Simulation summary

Within DFT (r2SCAN), Eu3(BO3)2 [C2/c] is found to have a √⟨u²⟩ per Cartesian component for Eu at 0 K of 0.035 Å, a √⟨u²⟩ per Cartesian component for B at 0 K of 0.054 Å and a √⟨u²⟩ per Cartesian component for O at 0 K of 0.061 Å.

Within DFT (r2SCAN), cubic neodymium oxide is found to have a √⟨u²⟩ per Cartesian component for Nd at 0 K of 0.031 Å and a √⟨u²⟩ per Cartesian component for O at 0 K of 0.057 Å.

Within r²SCAN+rVV10, BaCa2Sb2 [P-3m1] is found to have a √⟨u²⟩ per Cartesian component for Ba at 0 K of 0.043 Å, a √⟨u²⟩ per Cartesian component for Ca at 0 K of 0.055 Å and a √⟨u²⟩ per Cartesian component for Sb at 0 K of 0.042 Å.

La2YScSe6 [P21/c] was studied in r²SCAN+rVV10, where its √⟨u²⟩ per Cartesian component for La at 0 K equals 0.040 Å, its √⟨u²⟩ per Cartesian component for Y at 0 K equals 0.040 Å, its √⟨u²⟩ per Cartesian component for Sc at 0 K equals 0.047 Å and its √⟨u²⟩ per Cartesian component for Se at 0 K equals 0.045 Å.

Zn4Be3Si3O12S [P-43n] was studied in DFT (r2SCAN), where its √⟨u²⟩ per Cartesian component for Zn at 0 K equals 0.042 Å, its √⟨u²⟩ per Cartesian component for Be at 0 K equals 0.058 Å, its √⟨u²⟩ per Cartesian component for Si at 0 K equals 0.040 Å, its √⟨u²⟩ per Cartesian component for O at 0 K equals 0.054 Å and its √⟨u²⟩ per Cartesian component for S at 0 K equals 0.048 Å.

Within DFT (r2SCAN), SrVHTeO6 [P21/c] is found to have a √⟨u²⟩ per Cartesian component for Sr at 0 K of 0.042 Å, a √⟨u²⟩ per Cartesian component for V at 0 K of 0.040 Å, a √⟨u²⟩ per Cartesian component for H at 0 K of 0.131 Å, a √⟨u²⟩ per Cartesian component for Te at 0 K of 0.037 Å and a √⟨u²⟩ per Cartesian component for O at 0 K of 0.065 Å.

ScGa [Cmcm] was studied in DFT (r2SCAN), where its √⟨u²⟩ per Cartesian component for Sc at 0 K equals 0.048 Å and its √⟨u²⟩ per Cartesian component for Ga at 0 K equals 0.042 Å.

CaAlF5 [P21/c] was studied in DFT (r2SCAN), where its √⟨u²⟩ per Cartesian component for Ca at 0 K equals 0.047 Å, its √⟨u²⟩ per Cartesian component for Al at 0 K equals 0.045 Å and its √⟨u²⟩ per Cartesian component for F at 0 K equals 0.065 Å.